Calculated properties

Compound, Symmetry, System, Method, Result
CsCl-type AlOs, -, (221)-oriented surface, r²SCAN, work function 4.93 eV
InCsO2, "R-3m, No. 166", -, TASK, calculated band gap 3.58 eV
C11H15N5S, P-1, -, r2SCAN+rVV10 shifted to the HSE06 gap, refractive index at 589 nm (at 52° from c) 1.64; refractive index at 589 nm (at 29° from b) 1.79; refractive index at 589 nm (at 21° from a) 1.94
VSi, P213, -, r²SCAN, mean Bader charge (V) 0.83 e; mean Bader charge (Si) -0.83 e